* MnNbHf2 [P4/mmm, no. 123]: DFT (r2SCAN) bare conduction-electron plasma energy Ep 4.38 eV, minimum unscreened ħω_p over polarizations 2.53 eV, lowest plasmon energy 18.78 eV, Q_LSP (−ε′/ε″) at 633 nm 0.44, opaque-surface solar absorptance α_sol 37 %, VLT (10 nm film) 32 %
* Ag2KCs2Br7 [I4/mmm, no. 139]: r2SCAN+rVV10 bare conduction-electron plasma energy Ep 2.32 eV, minimum unscreened ħω_p over polarizations 0.22 eV, lowest plasmon energy 1.61 eV, transparency bandwidth above the plasmon resonance 0.00 eV, Q_LSP (−ε′/ε″) at 633 nm 0.05, opaque-surface solar absorptance α_sol 69 %
* Pd5MnSb [P4/mmm, no. 123]: DFT (r2SCAN) bare conduction-electron plasma energy Ep 4.89 eV, minimum unscreened ħω_p over polarizations 4.56 eV, lowest plasmon energy 8.93 eV, Q_LSP (−ε′/ε″) at 633 nm 0.27, opaque-surface solar absorptance α_sol 39 %, VLT (10 nm film) 20 %
* NbTeSe [R3m, no. 160]: r2SCAN+rVV10 bare conduction-electron plasma energy Ep 1.61 eV, minimum unscreened ħω_p over polarizations 0.37 eV, lowest plasmon energy 7.49 eV, interband absorption edge 0.75 eV, opaque-surface solar absorptance α_sol 63 %, VLT (10 nm film) 41 %
* InRh3V2 [P4/mmm, no. 123]: DFT (r2SCAN) bare conduction-electron plasma energy Ep 3.82 eV, minimum unscreened ħω_p over polarizations 3.04 eV, lowest plasmon energy 11.61 eV, opaque-surface solar absorptance α_sol 37 %, VLT (10 nm film) 15 %, energy width ΔE of the hyperbolic window 0.00 eV
* RhTa3Ti2 [C2/m, no. 12]: DFT (r2SCAN) bare conduction-electron plasma energy Ep 3.89 eV, minimum unscreened ħω_p over polarizations 2.72 eV, lowest plasmon energy 20.28 eV, Q_LSP (−ε′/ε″) at 633 nm 0.22, opaque-surface solar absorptance α_sol 36 %, VLT (10 nm film) 20 %
* OsRuSrP2 [I-4m2, no. 119]: DFT (r2SCAN) bare conduction-electron plasma energy Ep 3.73 eV, minimum unscreened ħω_p over polarizations 3.29 eV, lowest plasmon energy 18.11 eV, opaque-surface solar absorptance α_sol 56 %, VLT (10 nm film) 36 %, energy width ΔE of the hyperbolic window 0.00 eV
* VNbB4 [Immm, no. 71]: DFT (r2SCAN) bare conduction-electron plasma energy Ep 4.85 eV, lowest plasmon energy 23.50 eV, Q_LSP (−ε′/ε″) at 633 nm 0.78, opaque-surface solar absorptance α_sol 32 %, VLT (10 nm film) 29 %, absorptive part ε2 of the interband dielectric function averaged from 800 to 2500 nm 66
* Al4CuY5 [P4/mmm, no. 123]: DFT (r2SCAN) bare conduction-electron plasma energy Ep 3.00 eV, minimum unscreened ħω_p over polarizations 2.28 eV, lowest plasmon energy 13.33 eV, opaque-surface solar absorptance α_sol 43 %, VLT (10 nm film) 19 %, energy width ΔE of the hyperbolic window 0.00 eV
* Ga5PdCa2 [Cmcm, no. 63]: DFT (r2SCAN) bare conduction-electron plasma energy Ep 3.44 eV, minimum unscreened ħω_p over polarizations 2.61 eV, lowest plasmon energy 12.49 eV, Q_LSP (−ε′/ε″) at 633 nm 0.18, opaque-surface solar absorptance α_sol 37 %, VLT (10 nm film) 18 %
* Sn4GaCu3Ba2 [P-4m2, no. 115]: DFT (r2SCAN) bare conduction-electron plasma energy Ep 4.37 eV, minimum unscreened ħω_p over polarizations 2.56 eV, lowest plasmon energy 11.77 eV, opaque-surface solar absorptance α_sol 42 %, VLT (10 nm film) 29 %, energy width ΔE of the hyperbolic window 0.00 eV
* Zn2PtY [Cmcm, no. 63]: DFT (r2SCAN) bare conduction-electron plasma energy Ep 4.69 eV, minimum unscreened ħω_p over polarizations 3.70 eV, lowest plasmon energy 4.93 eV, transparency bandwidth above the plasmon resonance 0.00 eV, Q_LSP (−ε′/ε″) at 633 nm 0.54, opaque-surface solar absorptance α_sol 35 %
* Sc8C5 [C2/m, no. 12]: DFT (r2SCAN) bare conduction-electron plasma energy Ep 1.42 eV, minimum unscreened ħω_p over polarizations 1.09 eV, lowest plasmon energy 14.30 eV, opaque-surface solar absorptance α_sol 61 %, VLT (10 nm film) 39 %, energy width ΔE of the hyperbolic window 0.00 eV
* TaPd2Cu [Pmmn]: DFT (r2SCAN) bare conduction-electron plasma energy Ep 4.06 eV, minimum unscreened ħω_p over polarizations 3.42 eV, lowest plasmon energy 23.04 eV, opaque-surface solar absorptance α_sol 45 %, VLT (10 nm film) 17 %, energy width ΔE of the hyperbolic window 0.00 eV
* AuRhLa [P21/c, no. 14]: DFT (r2SCAN) bare conduction-electron plasma energy Ep 2.44 eV, minimum unscreened ħω_p over polarizations 2.04 eV, lowest plasmon energy 11.71 eV, opaque-surface solar absorptance α_sol 47 %, VLT (10 nm film) 22 %, energy width ΔE of the hyperbolic window 0.00 eV
* Pt2Ni [I4/mmm, no. 139]: DFT (r2SCAN) bare conduction-electron plasma energy Ep 7.41 eV, minimum unscreened ħω_p over polarizations 6.64 eV, Q_LSP (−ε′/ε″) at 633 nm 0.67, opaque-surface solar absorptance α_sol 25 %, VLT (10 nm film) 18 %, absorptive part ε2 of the interband dielectric function averaged from 800 to 2500 nm 46